At the r2SCAN level, NiNa₂IO₆ in C2/m, monoclinic shows a magnitude of the Ni spin magnetic moment with spin-orbit coupling of 1.86 Bohr magnetons, a magnitude of the O spin magnetic moment with spin-orbit coupling of 0.17 Bohr magnetons and a total spin mag. moment incl. SO coupling of 2.99 μB per formula unit. At the r²SCAN+U level, CrNaP₂O₇ in P2₁/c, monoclinic shows an electron effective mass along a direction 10° from [101̄] of 4.4 m_e, an electron effective mass along a direction 6° from [101] of 8.5 m_e and a b-axis electron effective mass of 9.7 m_e. According to r²SCAN with HSE06 band edges, Rb on Pd's site in Rb3PdH5 in P4/mbm (in equilibrium with the phases into which the crystal would decompose) has a formation energy at the VBM for charge state +3 of -3.04 eV, a formation energy at the VBM for charge state +2 of -1.36 eV, a formation energy at the VBM for charge state +1 of -0.33 eV and a formation energy at the VBM for charge state -1 of 5.11 eV. According to r2SCAN, Ca₃Ge₂As₄ in P2₁/c, monoclinic has a stiffness matrix element C11 of 91.5 GPa, a stiffness matrix element C12 of 25.2 GPa, a stiffness matrix element C13 of 32.5 GPa, a stiffness matrix element C22 of 92.7 GPa, a stiffness matrix element C23 of 32.2 GPa and a stiffness matrix element C33 of 96.9 GPa.